| compound | symmetry | method | result |
|---|---|---|---|
| AgC₃N₂H₆S | P1̄ | r²SCAN+rVV10 | conventional cell volume 274.8 Å³; number of formula units Z 2 |
| ScTi₄N₅ | I4/mmm | r²SCAN | conventional cell volume 196.4 Å³; number of atoms in the cell 20 |